Within DFT-r2SCAN, the Ir–Na antisite pair in tetragonal Ir2 Na1 P2 (I4/mmm, No. 139) (charge: 0) (remark: ends as another defect, in which an exchanged atom lies far from the site that it was given) is found to have an E_f (close antisite pair) of 4.46 eV.